Simulation summary

Formula; System; Theory; Remark; Formation energy at the VBM for charge state +5 [eV]; Formation energy at the VBM for charge state +4 [eV]; Formation energy at the VBM for charge state +1 [eV]; Formation energy at the VBM for charge state 0 [eV]; Formation energy at the VBM for charge state -1 [eV]; Formation energy at the VBM for charge state -2 [eV]
ferroelectric orthorhombic ZrO2; As interstitial defect (As_{i}), under the most favorable growth conditions for the defect; r²SCAN with HSE06 band edges; further charges may be stable; -6.52; -3.59; 3.74; 7.74; 11.10; 14.98